Computed values

YPd2Sb2 (space group No. 129); r²SCAN; absorption of a small sphere in water (400 to 700 nm) 18 μm²/μm³; absorption of a small sphere in water (700 to 1350 nm) 5.9 μm²/μm³